Calculations on Hf4CN2 in I4/mmm with PET-OMat-S (machine-learned potential) yield a conventional cell volume (Z = 2) of 190.5 Å³ and a volume per atom of 13.61 Å³. Calculations on InLiF4 in Pbcn with r2SCAN yield a volume of the conventional unit cell of 276.7 Å³, a number of formula units Z of 4 and a volume per atom of 11.53 Å³. Calculations on RbBrF2 in P63/mmc with LDA yield a conventional cell volume of 195.8 Å³ and a number of formula units Z of 2. Calculations on W3C2 in P63/mmc with r2SCAN yield a unit-cell volume (Z = 2) of 117.1 Å³.